{"compound": "AgZnBeAlTe₄", "space_group": "Pc", "method": "a search for surface states (r²SCAN+rVV10)", "remark": "may differ on a face or cut of like energy", "theoretical part of the gap that surface states fill [eV]": 0.00, "theoretical reach of filled surface states into the gap [eV]": 0.00, "theoretical reach of empty surface states into the gap [eV]": 0.00}